{"compound": "RbMnVCl6 (rubidium manganese vanadium chloride)", "space_group": "C2", "method": "r²SCAN+U+rVV10 shifted to the HSE06 gap", "refractive index at long wavelengths": 1.72, "electronic permittivity": 2.95, "refractive index at 589 nm": 1.76, "birefringence at long wavelengths": 0.028, "birefringence at 589 nm": 0.040, "onset of direct absorption at 1 per μm [eV]": 2.76}
{"compound": "Pb3O3H2I2 (001) surface", "space_group": "C2/m", "system": "outermost layer I, subsurface Pb, from the bulk band edges", "method": "HSE06", "surface ionization energy [eV]": 6.77}
{"compound": "MgNbF6 (magnesium niobium fluoride)", "space_group": "C2/m", "method": "r²SCAN and HSE06", "strongest infrared line [cm-1]": 554, "strongest infrared line's intensity [km/mol]": 691, "total infrared intensity [km/mol]": 2929, "highest polar longitudinal frequency [cm-1]": 696}
{"compound": "Ba-Pt-Sn compound BaPt2Sn", "space_group": "P63/mmc", "system": "(10-12) slab", "method": "r2SCAN", "surface energy [J/m²]": 0.85}
{"compound": "SnGa2Pt2RhY3", "space_group": "Amm2", "method": "r2SCAN", "states at Fermi level with spin-orbit coupling [per eV per atom]": 0.57}
{"compound": "V4OF11", "space_group": "P1", "method": "r²SCAN+U shifted to the HSE06 gap", "refractive index at long wavelengths": 1.74, "electronic permittivity": 3.02, "refractive index at 589 nm": 1.83, "birefringence at long wavelengths": 0.169, "birefringence at 589 nm": 0.222, "Abbe number": 7.4}
{"compound": "RbZnRhF6 (rubidium zinc rhodium fluoride)", "space_group": "Imma", "method": "r2SCAN", "electron mass (along b) [m_e]": 1.1, "electron mass (along a) [m_e]": 15, "electron mass (along c) [m_e]": 25}
{"compound": "Eu2Re2O7 (europium rhenium oxide)", "space_group": "Ima2", "method": "r2SCAN", "states at the Fermi level [per eV per atom]": 0.75}
{"compound": "Sc2C3", "space_group": "I4/mmm", "system": "(211) surface", "method": "r2SCAN", "work function [eV]": 2.48}
{"compound": "antifluorite lithium selenide", "method": "r2SCAN", "electrons per atom (filled shells, Se 4p)": 5.4, "band centre from the valence band top (filled shells, Se 4p) [eV]": -1.34}
{"compound": "CdKGeP2", "space_group": "P-1", "method": "r²SCAN+rVV10", "electrons per atom (filled shells, Ge 4p)": 2.5, "electrons per atom (filled shells, P 3p)": 4.1, "band centre from the valence band top (filled shells, P 3p) [eV]": -2.21}
{"compound": "Ca2La3NpN6", "space_group": "P-1", "method": "r2SCAN", "volume [Å³ per atom]": 16.8}
{"compound": "Sc3Co2Si3", "space_group": "Cmcm", "method": "r2SCAN", "largest spin moment within a sphere [μB]": 0.85, "best other order less best altermagnet [meV per magnetic atom]": -9.8}
{"compound": "WRu2Cu", "space_group": "P4/mmm", "system": "on the lattice of WPt2Cu", "method": "LDA", "density of states within about 0.2 eV of the Fermi level [states/eV per atom]": 1.227}
{"compound": "C12H14HgN6S2", "space_group": "P-1", "method": "r²SCAN+rVV10", "volume [Å³ per atom]": 10.7}
{"compound": "Ho2Sn2O7 (holmium stannate)", "space_group": "Fd-3m", "method": "r2SCAN", "remark": "4f levels left out", "energy above hull [meV/atom]": 0.0, "density [g/cm³]": 8.13, "formation energy with spin-orbit coupling [eV/atom]": -2.862}
{"compound": "Cu-Au-Al compound CuAu6Al", "space_group": "Cmmm", "method": "r2SCAN", "reflectance (450 nm) [%]": 52, "reflectance (550 nm) [%]": 66, "reflectance (633 nm) [%]": 71, "reflectance (650 nm) [%]": 73}
{"compound": "AuBi", "space_group": "P63/mmc", "method": "r²SCAN+rVV10", "absorption of a small sphere in water (400 to 700 nm) [μm²/μm³]": 17, "absorption of a small sphere in water (700 to 1350 nm) [μm²/μm³]": 3.1}
{"compound": "RhPd", "space_group": "I41/amd", "method": "PBEsol", "lowest optical phonon at the zone centre (negative if imaginary) [cm⁻¹]": 158.4}
{"compound": "Tl2CeBiS4", "space_group": "P2/m", "method": "HSE06", "computed band gap [eV]": 1.49}
{"compound": "Sr2Ti3O8 (strontium titanium oxide)", "space_group": "C2/m", "method": "r2SCAN", "computed least direct gap [eV]": 3.40}
{"compound": "ZrSiTe (zirconium silicon telluride)", "space_group": "P4/nmm", "method": "HSE06 with spin–orbit coupling", "undoped Seebeck coefficient (a, 300 K) [μV/K]": -4, "undoped Seebeck coefficient (a, 900 K) [μV/K]": -7, "undoped Seebeck coefficient (c, 300 K) [μV/K]": -26, "undoped Seebeck coefficient (c, 600 K) [μV/K]": -41, "undoped Seebeck coefficient (c, 900 K) [μV/K]": -42}
{"compound": "Fe3AlC (iron aluminum carbide)", "space_group": "R-3m", "method": "r2SCAN", "log moment slope with log volume": 1.41}
{"compound": "Mg-Zr-Ir compound Mg2ZrIr3", "space_group": "Cmmm", "system": "(010) slab, film 13.4 angstroms in thickness", "method": "LDA", "remark": "doubtful: it includes the strain energy of another functional's geometry", "surface energy [J/m²]": 2.44}
{"compound": "Au on amorphous ZrO2", "method": "r2SCAN", "remark": "a learned potential made the glass", "work function of the parted electrode [eV]": 5.14, "unrelaxed work of separation [J/m²]": 0.396}
{"compound": "In(101) (I4/mmm) grown on GaSe(0001) (P-6m2)", "method": "r²SCAN+rVV10", "shortest distance across [Å]": 3.55, "interface dipole [eV]": -0.0212}
{"compound": "ordered V3Mo1.5W0.5", "space_group": "Amm2", "method": "r2SCAN", "volume [Å³ per atom]": 14.1}
{"compound": "La-Ni-Cu-Ga compound La2Ni4CuGa3", "space_group": "P-4m2", "method": "r2SCAN", "interband ε2 (0.5 eV)": 82, "interband ε2 (0.75 eV)": 47, "interband ε2 (1 eV)": 32, "interband ε2 (1.25 eV)": 22, "interband ε2 (1.5 eV)": 22, "interband ε2 (2 eV)": 18}
{"compound": "Ba3RuO6 (barium ruthenium oxide)", "space_group": "R-3", "method": "r2SCAN", "formation energy [eV per atom]": -2.22}
{"compound": "C12H10Cu2N4O8", "space_group": "P21/c", "method": "r²SCAN+rVV10 shifted to the HSE06 gap", "onset of direct absorption at 1 per μm [eV]": 3.43, "computed onset above band gap [eV]": 0.02, "onset of direct absorption at 10 per μm [eV]": 3.50, "direct absorption at 589 nm [per μm]": 0.00, "efficiency of an ideal solar cell 0.5 μm thick by direct absorption [%]": 1.5}
{"compound": "Zr2La2O5Se2", "space_group": "I4/mmm", "system": "free holes", "method": "HSE06 with spin–orbit coupling", "highest power factor over relaxation time (with a coefficient of at least 100 microvolt per K, 900 K) [×10¹⁰ W/(m K² s)]": 13}
{"compound": "CaAgSb (calcium silver antimonide)", "space_group": "Pnma", "method": "r²SCAN with spin–orbit coupling", "remark": "The undoped crystal's own electrons and holes change the coefficient by 10 μV/K or more up to 10¹⁸ per cm³ at 300 K, up to 10¹⁹ at 600 K and up to 10¹⁹ at 900 K, and the second set's often at heavier doping and lower temperature too. Those values hang on the gap, and on giving electrons and holes the same relaxation time. r2SCAN usually makes a gap too narrow. HSE06 gives these bands a gap of 0.33 eV", "undoped conductivity over relaxation time (a, 600 K) [×10¹⁸ per Ω m s]": 0.51, "undoped conductivity over relaxation time (a, 900 K) [×10¹⁸ per Ω m s]": 1.3, "undoped conductivity over relaxation time (b, 300 K) [×10¹⁸ per Ω m s]": 0.34, "undoped conductivity over relaxation time (b, 600 K) [×10¹⁸ per Ω m s]": 2.2, "undoped conductivity over relaxation time (b, 900 K) [×10¹⁸ per Ω m s]": 4.9}